| Compound | Symmetry | Method | Remark | Result |
|---|---|---|---|---|
| Al1 P2 Sc1 | P3m1 | GGA-PBEsol | - | unit-cell volume 91.74 Å³; number of formula units Z 1; volume per atom 22.94 Å³ |
| Ba1 O3 Pt1 Sr1 | C2/m | r2SCAN+rVV10 | - | conventional cell volume (24 atoms) 389.0 Å³ |
| Ag1 Se3 Te1 | C2/m | r2SCAN+rVV10 | - | unit cell volume (Z = 4) 568.2 Å³ |
| Co1 F6 Hf1 | R-3 | PET-OMat-S (machine-learned potential) | - | unit cell volume (hexagonal axes) 396.3 Å³; number of atoms in the cell 24 |
| BaCa8P6 | R-3 | MACE-MPA-0 (machine-learned potential) | - | cell volume V (hexagonal axes, 45 atoms) 1258 Å³ |
| Se3 Te1 Zn4 | Amm2 | r2SCAN+D3(BJ) | - | unit cell volume 376.7 Å³; number of formula units Z 2 |
| O3 V2 | C2/m | r2SCAN+U | - | conventional cell volume (Z = 8) 551.2 Å³ |
| C1 Ge4 Si14 Sn1 | P1 | GGA-PBE | - | unit-cell volume (20 atoms) 406.6 Å³; volume per atom 20.33 Å³ |
| Ca2 Hf1 N4 Zr1 | P2/m | HSE | - | volume of the conventional unit cell 104.7 Å³; number of formula units Z 1 |
| F2 Pb1 | P4_12_12 | LAK | - | unit cell volume 216.0 Å³; number of atoms in the cell 12 |
| Fe2 O6 Pb1 Sn1 | R3 | SevenNet-l3i5 (machine-learned potential) | - | unit cell volume (hexagonal axes) 376.6 Å³; number of atoms in the cell 30 |
| As1 Mo2 Sb1 | P-6m2 | PET-OMAD-S (machine-learned potential) | - | cell volume V 69.26 Å³; number of formula units Z 1 |
| Au6 Ni11 Si1 | P-3 | r²SCAN | - | cell volume (Z = 1) 235.3 Å³ |
| 3C-SiC | F-43m | rev-vdW-DF2 | - | conventional cell volume (8 atoms) 83.37 Å³ |
| Bi1 Nb3 Ta2 | Amm2 | SevenNet-l3i5 (machine-learned potential) | doubtful: it relaxed to a cell whose proportions differ from the given one's by over 8% | cell volume 231.4 Å³; number of atoms in the cell 12 |
| La1 N2 V1 | P4/mmm | HISS | - | unit-cell volume (Z = 1) 54.97 Å³ |
| rhombohedral LaGaO3 | R-3c | MS1 | - | cell volume (hexagonal axes) 358.4 Å³; number of formula units Z 6 |
| Hf1 Sb3 | Cmcm | HISS | - | unit cell volume (Z = 4) 387.1 Å³; volume per atom 24.20 Å³ |
| P1 Ta1 V1 | P-62m | r²SCAN | - | unit cell volume (Z = 3) 123.7 Å³; volume per atom 13.74 Å³ |
| As1 Ni1 Si1 | F-43m | DFT-LDA | - | unit-cell volume 175.0 Å³; number of formula units Z 4 |
| Al3 As5 Ga2 | R3m | SevenNet-0 (machine-learned potential) | - | conventional cell volume (hexagonal axes) 708.3 Å³; number of formula units Z 3 |
| CuC5H6O4·H2O | P2_1/c | r2SCAN+U+rVV10 | - | unit cell volume 649.8 Å³; number of formula units Z 4; volume per atom 8.550 Å³ |
| Ag1 Al1 Ge1 Se4 | I-4 | r²SCAN | - | unit-cell volume 356.3 Å³; number of formula units Z 2 |
| Bi2 Ni8 P1 | Immm | r²SCAN | - | unit cell volume 294.5 Å³; number of atoms in the cell 22 |
| Ba3 O9 Sn2 Zr1 | P4/mmm | MACE-MPA-0 (machine-learned potential) | - | volume of the conventional unit cell (Z = 1) 223.9 Å³; volume per atom 14.92 Å³ |
| Al5 Co2 Ru3 | P4/mmm | HISS | - | unit-cell volume (10 atoms) 122.6 Å³; volume per atom 12.26 Å³ |
| Fe1 Hf2 In1 O6 | P6/mmm | r2SCAN+U | - | unit cell volume (20 atoms) 337.4 Å³ |
| Co1 Cr5 | Cmmm | GGA-PBEsol | doubtful | unit-cell volume (12 atoms) 133.6 Å³ |
| Co1 Ga1 Os1 Ti1 | F-43m | SevenNet-0 (machine-learned potential) | - | unit cell volume (16 atoms) 219.2 Å³ |
| Ag1 Al2 Ti1 | P-6m2 | GGA-PBEsol | - | volume of the unit cell (Z = 1) 64.23 Å³ |
| Al2 As1 P1 | P-4m2 | GGA-PBEsol | - | unit cell volume 86.63 Å³; number of atoms in the cell 4; volume per atom 21.66 Å³ |
| C1 Zr2 | P-3m1 | r²SCAN | - | cell volume V (3 atoms) 52.37 Å³ |